crystal & method & calculated direct bandgap E$_{g}$,dir (G0W0 with SOC) [eV] & calculated minimum direct gap minus fundamental gap from G0W0 with spin-orbit coupling [eV] \\
\hline
grossite monocalcium dialuminate & G₀W₀@r2SCAN & 7.25 & 0.00 \\